## Hf2ZnIn in No. 123
DFT-r2SCAN results
Fermi-level DOS including spin-orbit effects: 0.70 per eV per atom

## Zn2Hg2Se3S in No. 6
DFT-r2SCAN results
formation energy per atom: -0.53 eV/atom

## Cs2PdF6 in No. 225, conduction electrons
HSE06 + spin-orbit coupling results
thermoelectric power (TEP) at 600 K with doping of 1e+18 per cubic centimetre: -789 uV/K
thermoelectric power (TEP) at 600 K with doping of 1e+19 per cubic centimetre: -590 uV/K
thermoelectric power (TEP) at 600 K with doping of 1e+20 per cubic centimetre: -392 uV/K
thermoelectric power (TEP) at 600 K with doping of 1e+21 per cubic centimetre: -194 uV/K

## Ta2Mn3Sn in No. 194
DFT-r2SCAN results
Ta 5d PDOS at EF (states/eV/Ta atom): 0.64
Mn 3d PDOS at EF (states/eV/Mn atom): 0.52
Sn 5s PDOS at EF (states/eV/Sn atom): 0.016
Sn 5p PDOS at EF (states/eV/Sn atom): 0.12